Crystal  Symmetry  Method  Result
InB3P2Sb2  Cmm2  DFT (PBEsol)  volume of the conventional unit cell (Z = 2) 292.8 Å³
Fe3ZnC  Pm-3m  HSE06 hybrid DFT  conventional cell volume 58.89 Å³; number of atoms in the cell 5; volume per atom 11.78 Å³
Mn3Rh2Ir2  I4/mmm  DFT (PBE)  conventional cell volume 189.0 Å³; number of atoms in the cell 14
ZnBe2Te3  P31  r2SCAN+rVV10  unit cell volume (Z = 3) 435.4 Å³
MnAuSi2  P1  r2SCAN meta-GGA  unit-cell volume 1099 Å³; number of formula units Z 20
ordered CsMg0.5Zn0.5F3  Fm-3m  DFT (PBEsol)  unit cell volume (40 atoms) 586.3 Å³
TiCoPt  I4mm  r2SCAN meta-GGA  volume of the unit cell 85.02 Å³; number of atoms in the cell 6
SrAg2PbGe  Imm2  PET-OMat-S (machine-learned potential)  volume of the conventional unit cell 253.4 Å³; number of formula units Z 2
rubidium hexafluorophosphate (RbPF6)  P63mc  r2SCAN meta-GGA  volume of the unit cell (Z = 4) 595.8 Å³
BeCdGeS3O  P1  DFT (PBEsol)  unit cell volume (7 atoms) 128.4 Å³
BaNi3Se4  P21/c  r2SCAN meta-GGA  volume of the unit cell (Z = 4) 699.8 Å³
Ga3N2P  Amm2  PBE+D4  unit-cell volume 342.9 Å³; number of formula units Z 4